DFT results

Calculations on Ta2CrB2 (P4/mbm) with r2SCAN yield a magnitude of CQ(Cr) of 2.77 MHz, a highest nuclear quadrupole resonance frequency of chromium of 1.38 MHz, a main component Vzz of the EFG tensor at B of 0.14 ×10²¹ V/m², a (Vxx − Vyy)/Vzz at the B site of 0.47, a magnitude of CQ(B) of 0.137 MHz and a highest nuclear quadrupole resonance frequency of boron of 0.071 MHz.
Calculations on rhombohedral perovskite LaAlO3 with r2SCAN yield a magnitude of CQ(Al) of 0.187 MHz, a highest nuclear quadrupole resonance frequency of aluminum of 0.056 MHz, a main component Vzz of the EFG tensor at O of 2.19 ×10²¹ V/m², a (Vxx − Vyy)/Vzz at the O site of 0.20, a magnitude of CQ(O) of 1.36 MHz and a highest nuclear quadrupole resonance frequency of oxygen of 0.404 MHz.
With r2SCAN, we obtain for CaScSn2 (Amm2) a magnitude of CQ(Sc) of 1.10 MHz and a highest nuclear quadrupole resonance frequency of scandium of 0.217 MHz.
With r2SCAN, we obtain for Ca2Cu2Zn3 (C2/m) a magnitude of CQ(Cu) of 26.5 MHz and a highest nuclear quadrupole resonance frequency of copper of 13.4 MHz.
With r2SCAN, we obtain for NiInCr4S8 (F-43m) a magnitude of CQ(In) of 43.3 MHz, a highest nuclear quadrupole resonance frequency of indium of 7.21 MHz, a main component Vzz of the EFG tensor at Cr of -0.56 ×10²¹ V/m², a (Vxx − Vyy)/Vzz at the Cr site of 0.43, a magnitude of CQ(Cr) of 2.03 MHz and a highest nuclear quadrupole resonance frequency of chromium of 1.04 MHz.
Calculations on RhAgZn2 (P4/mmm) with r2SCAN yield a magnitude of CQ(Zn) of 13.6 MHz and a highest nuclear quadrupole resonance frequency of zinc of 4.07 MHz.
With r2SCAN+rVV10, we obtain for (NH4)2ReI6 (P4/mnc) a magnitude of CQ(H) of 0.210 MHz, a highest nuclear quadrupole resonance frequency of hydrogen of 0.158 MHz, a main component Vzz of the EFG tensor at Re of 3.68 ×10²¹ V/m², a (Vxx − Vyy)/Vzz at the Re site of 0.00, a magnitude of CQ(Re) of 173 MHz and a highest nuclear quadrupole resonance frequency of rhenium of 51.8 MHz.
With r2SCAN, we obtain for Hf4AlGe (P4/mcc) a magnitude of CQ(Al) of 4.71 MHz, a highest nuclear quadrupole resonance frequency of aluminum of 1.41 MHz, a main component Vzz of the EFG tensor at Ge of 12.8 ×10²¹ V/m², a (Vxx − Vyy)/Vzz at the Ge site of 0.00, a magnitude of CQ(Ge) of 60.5 MHz and a highest nuclear quadrupole resonance frequency of germanium of 10.1 MHz.